We ran r²SCAN on ScTcC₂ (No. 194) and found that its bulk modulus is 269 GPa.
When LuBi₂O₄Br (No. 123) is calculated with PET-OMAD-S (machine-learned potential), the bulk modulus is 80 GPa.
Experimentally, unstrained BeTe (F-43m) has a bulk modulus of 66.8 GPa. We ran GGA-PBEsol on beryllium telluride (No. 216) (-1% uniaxial strain along [111]) and found that its bulk modulus is 63 GPa.
When Co₂AlSi₂ (No. 164) is calculated with r²SCAN, the bulk modulus is 197 GPa.
We ran PET-OMAD-S (machine-learned potential) on MgCdHgS₃ (No. 156) and found that its bulk modulus is 58 GPa.
We ran GGA-PBEsol on NbRuAl2 (I-4m2) and found that its bulk modulus is 181 GPa.
When K₄HF₃ (No. 221) is calculated with GGA-PBEsol, the bulk modulus is 29 GPa.
When AlCu (No. 166) is calculated with PET-OMAD-S (machine-learned potential), the bulk modulus is 120 GPa.
We ran PET-OMAD-S (machine-learned potential) on TaNbWC₃ (No. 107) and found that its bulk modulus is 311 GPa.
When NbAsP (No. 8) is calculated with PET-OMAD-S (machine-learned potential), the bulk modulus is 135 GPa.
We ran r²SCAN on La₃Ru₄Sn₄ (No. 217) and found that its bulk modulus is 110 GPa.
When Li₂CuHgSb₂ (No. 156) (1 + 1 superlattice) is calculated with PBE+D3(BJ), the bulk modulus is 55 GPa.
We ran PET-MAD-S 1.6 (machine-learned potential) on Al₆As₂PSb₃ (No. 157) and found that its bulk modulus is 60 GPa.
We ran GGA-PBEsol on La3ScP4 (Pm-3m) and found that its bulk modulus is 80 GPa.
When K₂Mg₂(CO₃)₃ (No. 194) is calculated with r2SCAN+rVV10, the bulk modulus is 81 GPa.
When TmPd2Sn (Fm-3m) is calculated with GGA-PBE, the bulk modulus is 113 GPa.